| Crystal | Symmetry | Functional | Result |
|---|---|---|---|
| L12 AuAg3 | Pm-3m | GGA-PBEsol | unit cell volume (4 atoms) 66.64 Å³; volume per atom 16.66 Å³ |
| orthorhombic Ga$_3$GeSbAs$_2$ | Imm2 | r²SCAN+rVV10 | unit cell volume 676.2 Å³; number of formula units Z 4 |